HSE06 hybrid DFT predicts that RuI2Br [Ama2] has a maximum absolute site-projected moment within Ru spheres of 0.79 μ_B.
r²SCAN+rVV10 predicts that Cl8 H2 K1 Ru1 [P-1, triclinic] has an effective mass of electrons of 28.00 m_0.